Calculated properties

DFT (r2SCAN) gives Hf$_2$PS (space group R3m) a formation energy of -1.4 eV atom⁻¹.